Calculated properties

Calculations on hexagonal BaZn(BO3)F(11-22) surface (space group P-6, hexagonal) with band alignment in G0W0 (on r²SCAN's bands) (remark: a learned potential puts a cut that couldn't be used 0.19 J/m² lower) yield a surface G₀W₀ ionization energy (IE) of the lowest-energy facet of 7.77 eV and a surface one-shot GW electron affinity at the most stable facet of 1.28 eV.